| Compound | Space group | Theory | Result |
|---|---|---|---|
| YAlN2 | P-4m2 | PET-MAD-S 1.6 (machine-learned potential) | unit cell volume 55.95 Å³; number of formula units Z 1; volume per atom 13.99 Å³ |
| HoIr3 | Pm-3m | PBEsol | cell volume V (Z = 1) 63.44 Å³ |
| FeCuSn4 | I4/mcm | r2SCAN | cell volume 483.8 Å³; number of formula units Z 4 |
| LiIr2O6 | P321 | r2SCAN | unit cell volume (27 atoms) 261.1 Å³ |
| Mg5Ga2 | C2/c | PBEsol | volume of the conventional unit cell (Z = 4) 563.4 Å³ |
| InLa2Zn3Al4 | P-4m2 | PET-MAD-S 1.6 (machine-learned potential) | conventional cell volume (10 atoms) 205.1 Å³ |
| A15 V3Ga | Pm-3n | mBEEF | cell volume V 106.7 Å³; number of formula units Z 2 |
| KBiCu2S3 | P-1 | r2SCAN+rVV10 | volume of the conventional unit cell (28 atoms) 609.8 Å³ |
| Sr4O3 | P4mm | r2SCAN | cell volume 1773 Å³; number of formula units Z 11; volume per atom 23.02 Å³ |
| HfIr2Zn | Fm-3m | r2SCAN | cell volume V 246.4 Å³; number of formula units Z 4; volume per atom 15.40 Å³ |
| Zn2NH | R-3m | LDA | unit cell volume (hexagonal axes) 114.3 Å³; number of atoms in the cell 12; volume per atom 9.521 Å³ |
| GaCl | C2/m | r2SCAN+rVV10 | conventional cell volume (8 atoms) 212.6 Å³ |
| ZnSnN2 | P-6m2 | LDA | conventional cell volume 49.84 Å³; number of formula units Z 1; volume per atom 12.46 Å³ |
| ordered Ge0.25Si0.75 | R3m | GFN1-xTB (tight binding) | volume of the unit cell (hexagonal axes, 12 atoms) 270.3 Å³ |
| Sc5ZrRu4 | P4/mmm | r2SCAN | volume of the conventional unit cell (Z = 1) 179.2 Å³ |
| LaMg2TaO6 | P42/n | r2SCAN | unit cell volume (Z = 4) 469.6 Å³ |
| CrTiO4 | I41/a | r2SCAN+U | conventional cell volume (Z = 8) 478.1 Å³ |
| NbSi2 | P21/m | HSE06 | unit cell volume (6 atoms) 88.90 Å³ |
| BaAg2Sn3 | P6/mmm | r2SCAN | unit cell volume (Z = 1) 162.2 Å³ |
| NaCa3Zr4N8 | R-3m | PBEsol | unit-cell volume (hexagonal axes) 622.6 Å³; number of formula units Z 3 |
| Mg3Y3PtAuAl | P-6 | BEEF-vdW | unit cell volume 206.0 Å³; number of formula units Z 1 |
| SrNiF6 | R-3 | HSE06 | volume of the conventional unit cell (hexagonal axes, Z = 3) 344.8 Å³ |
| PbGe9 | R3m | HSE06 | unit cell volume (hexagonal axes, Z = 3) 738.5 Å³; volume per atom 24.62 Å³ |
| TmPt2 | Fd-3m | HSEsol | volume of the conventional unit cell 424.8 Å³; number of atoms in the cell 24 |